Computed values

Q: What does r²SCAN give for triclinic Cs$_{2}$Li$_{2}$PbO$_{4}$ (cesium lithium lead oxide) (space group P$\bar{1}$)?
A: The mass that the first step gives off as O2 is 1.3 %.

Q: What does r2SCAN+rVV10 give for double perovskite Ba$_{2}$YBiO$_{6}$?
A: The mass that the first step gives off as O2 is 2.4 %.